We ran r²SCAN + SOC on MnPd$_2$Au$_5$ (space group Pbam, No. 55) and found that its orbital moment of Pd for c-axis magnetisation is 0.005 μ_B and its Pd orbital magnetic moment (spin quantization axis along a) is 0.002 μ_B. When In$_3$SbS$_6$ (space group P2$_1$/m, No. 11) is calculated with r²SCAN + SOC, the intrinsic Seebeck coefficient at 900 K is -614 μV/K.